Simulation summary

tetragonal KN3 [I4/mcm, No. 140] was studied in r²SCAN, where its lattice vibrational entropy at 50 K equals 10.8 J/(mol K), its lattice vibrational entropy at 100 K equals 36.4 J/(mol K), its lattice vibrational entropy at 200 K equals 76.0 J/(mol K), its lattice vibrational entropy at 298 K equals 103.2 J/(mol K), its lattice vibrational entropy at 600 K equals 158.0 J/(mol K) and its lattice vibrational entropy at 1000 K equals 203.2 J/(mol K). Experimentally, KN3 (I4/mcm) has a standard entropy of 85.98 J/(mol K) (tetragonal F5_2 type, 298 K).
orthorhombic TiGa2 [Cmmm, No. 65] (uniaxial [010] strain of -2.4%) was studied in PBEsol+DMFT, where its electronic specific-heat coefficient γ equals 2.976 mJ/(mol K²).
Au5Zn8 with Pb on 5 of 16 Zn sites was studied in r²SCAN (remark: it fails the test of stability), where its volume change on formation from the elements equals 4.82 %, its heat of formation (ΔH_form) equals -0.0862 eV/atom and its E(compound) − E(competing phases) equals 0.0888 eV/atom.
half-Heusler MgAuSn was studied in r²SCAN, harmonic, where its first phonon band gap edge ratio from r2SCAN (upper/lower, 1 when there is no gap) equals 1.08, its zero-point energy (r2SCAN) equals 25.3 meV per atom and its r2SCAN vibrational entropy at 298 K equals 117.3 J/(mol K).
Within r²SCAN, orthorhombic LaPd2Au [Pmma, No. 51] is found to have an E_hull of 22 meV per atom, a cohesive energy of 4.68 eV atom⁻¹, an electronic DOS g(E_F) of 0.27 per eV per atom, a bare electronic specific heat coefficient γ of 2.56 mJ/(mol K²), a crystallographic density D_x of 11.06 g/cm^3 and an E_form (SOC) of -0.797 eV atom⁻¹.
LaMgSn2 [I-42m] was studied in r²SCAN, where its C_v(50 K) equals 47.2 J/(mol K), its C_v(100 K) equals 78.8 J/(mol K), its C_v(200 K) equals 93.6 J/(mol K), its C_v(298 K) equals 96.8 J/(mol K), its C_v(600 K) equals 99.2 J/(mol K) and its C_v(1000 K) equals 99.6 J/(mol K).
Within PBEsol+DMFT, MoWIr4Ga2 [P4/mmm] is found to have an electronic specific-heat coefficient γ of 6.896 mJ/(mol K²).
Ba2IrN2 [I4/mmm] was studied in r²SCAN, where its E_hull equals 33 meV per atom, its cohesive energy equals 4.80 eV atom⁻¹, its electronic DOS g(E_F) equals 0.59 per eV per atom, its bare electronic specific heat coefficient γ equals 7.00 mJ/(mol K²), its crystallographic density D_x equals 7.28 g/cm^3 and its E_form (SOC) equals -0.651 eV atom⁻¹.
Within PBEsol+DMFT, A15 Mo3Ir is found to have an electronic specific-heat coefficient γ of 11.628 mJ/(mol K²).
Within PET-MAD, harmonic, on a structure that the potential relaxed and DFT didn't, In2AsN [P21] is found to have a first phononic band gap edge ratio from a machine-learned interatomic potential (upper/lower, 1 when there is no gap) of 1.78, a MLIP zero-point energy E_ZPE of 43.1 meV per atom and a S_vib (298 K, MLIP) of 124.4 J/(mol K).
Within r²SCAN+rVV10, non-crystalline Hf0.51Al0.49O0.952N0.535 (remark: a learned potential made the glass) is found to have a S_vib(300 K) of 2.06 k_B per atom and a zero-point energy of 78.4 meV per atom.
Within PBEsol+DMFT, the (010) facet of monoclinic NiV2S4 [C2/m, No. 12] (film thickness 4.8 Å) is found to have an electronic specific-heat coefficient γ of 19.320 mJ/(mol K²).
Within r²SCAN+U, Na4FeO3 [Cc] is found to have a lattice vibrational entropy at 50 K of 13.6 J/(mol K), a lattice vibrational entropy at 100 K of 53.6 J/(mol K), a lattice vibrational entropy at 200 K of 136.0 J/(mol K), a lattice vibrational entropy at 298 K of 200.0 J/(mol K), a lattice vibrational entropy at 600 K of 328.0 J/(mol K) and a lattice vibrational entropy at 1000 K of 427.2 J/(mol K).
Within r²SCAN, cubic TiFe4Al [F-43m, No. 216] is found to have an E_hull of 27 meV per atom, a cohesive energy of 4.69 eV atom⁻¹, an electronic DOS g(E_F) of 0.40 per eV per atom, a bare electronic specific heat coefficient γ of 5.64 mJ/(mol K²) and a crystallographic density D_x of 6.47 g/cm^3.
rhombohedral RuPt2Al4 [R-3m, No. 166] was studied in r²SCAN, where its E_hull equals 0.0 meV per atom, its cohesive energy equals 5.60 eV atom⁻¹, its electronic DOS g(E_F) equals 0.24 per eV per atom, its bare electronic specific heat coefficient γ equals 4.06 mJ/(mol K²), its crystallographic density D_x equals 9.43 g/cm^3 and its E_form (SOC) equals -1.013 eV atom⁻¹.
Within PBEsol+DMFT, the (11-20) facet of rhombohedral RuNi2Cu [R3m, No. 160] (film thickness 3.8 Å) is found to have an electronic specific-heat coefficient γ of 40.16 mJ/(mol K²).
monoclinic Ba2EuUO6 [P21/c, No. 14] was studied in r²SCAN, where its E_hull equals 0.0 meV per atom, its cohesive energy equals 6.27 eV atom⁻¹, its electronic DOS g(E_F) equals 1.07 per eV per atom, its bare electronic specific heat coefficient γ equals 25.1 mJ/(mol K²), its crystallographic density D_x equals 7.43 g/cm^3 and its E_form (SOC) equals -3.421 eV atom⁻¹.
Within r²SCAN+U, mikasaite (Fe2(SO4)3) is found to have a lattice vibrational entropy at 50 K of 20 J/(mol K), a lattice vibrational entropy at 100 K of 75 J/(mol K), a lattice vibrational entropy at 200 K of 187 J/(mol K), a lattice vibrational entropy at 298 K of 284 J/(mol K), a lattice vibrational entropy at 600 K of 507 J/(mol K) and a lattice vibrational entropy at 1000 K of 700 J/(mol K). When it is measured, the standard entropy is 307.5 J/(mol K) (298.15 K).
tetragonal Cr2FeZnN [P4/mmm, No. 123] was studied in r²SCAN, where its E_hull equals 186 meV per atom, its cohesive energy equals 3.77 eV atom⁻¹, its electronic DOS g(E_F) equals 0.51 per eV per atom, its bare electronic specific heat coefficient γ equals 6.05 mJ/(mol K²) and its crystallographic density D_x equals 6.71 g/cm^3.
Within r²SCAN+rVV10, non-crystalline Si76H24 (at.%, 2.329 g/cm3) (remark: a learned potential made the glass) is found to have a S_vib(300 K) of 2.06 k_B per atom and a zero-point energy of 95.5 meV per atom.
Within PBEsol+DMFT, tetragonal Hf2Pt2Co2ZnGa [P-4m2, No. 115] (uniaxial [110] strain of +1.5%) is found to have an electronic specific-heat coefficient γ of 48.208 mJ/(mol K²).
Within r²SCAN, monoclinic PtTi4S8 [C2/m, No. 12] is found to have an E_hull of 37 meV per atom, a cohesive energy of 5.07 eV atom⁻¹, an electronic DOS g(E_F) of 0.24 per eV per atom, a bare electronic specific heat coefficient γ of 7.3 mJ/(mol K²), a crystallographic density D_x of 4.52 g/cm^3 and an E_form (SOC) of -1.367 eV atom⁻¹.
Within PBEsol+DMFT, trigonal V4Si2CN [P-3m1, No. 164] is found to have an electronic specific-heat coefficient γ of 16.424 mJ/(mol K²).
tetragonal Ca2Pd5Zn2Sb [P4/mbm, No. 127] was studied in r²SCAN, where its E_hull equals 65 meV per atom, its cohesive energy equals 3.71 eV atom⁻¹, its electronic DOS g(E_F) equals 0.23 per eV per atom, its bare electronic specific heat coefficient γ equals 5.5 mJ/(mol K²), its crystallographic density D_x equals 8.01 g/cm^3 and its E_form (SOC) equals -0.687 eV atom⁻¹.